Simulation summary

## C10H17N3O4 (P21, No. 4)
r2SCAN+rVV10 results
2p orbital population per N atom (occupied states): 3.8
DOS-weighted average of E − E_VBM over occupied N 2p states: -4.96 eV